Calculated properties

compound  space group  case  method  remark  RI  birefringence magnitude  lab value
HfTi3O8  Ia-3  -  HSE06, of the electrons alone, at long wavelengths  -  2.458  0.000  -
carobbiite (KF)  -  -  r2SCAN+D3  of the electrons alone, at long wavelengths  1.40  0.000  refractive index 1.352 (single crystal, at 589 nm, 298 K)
double perovskite Ba2GdNbO6  I4/m  -  PBE+D3  of the electrons alone, at long wavelengths  2.23  0.0251  -
green phase BaDy2CuO5  -  crystal structure from r2SCAN with D4 dispersion  PBEsol+U  on the structure from r²SCAN+D4, of the electrons alone, at long wavelengths  2.29  0.168  -
spinel CoCr2O4  Fd-3m  lattice parameters and atomic positions from r2SCAN+U  hybrid DFT (HSE06)  on the structure from r²SCAN+U, of the electrons alone, at long wavelengths  2.17  0.000  -
NdPO4  P2_1/c  -  HSE06+D3  of the electrons alone, at long wavelengths  1.79  0.0627  refractive index 1.795 (monazite, at 589 nm, middle principal value, natural mineral)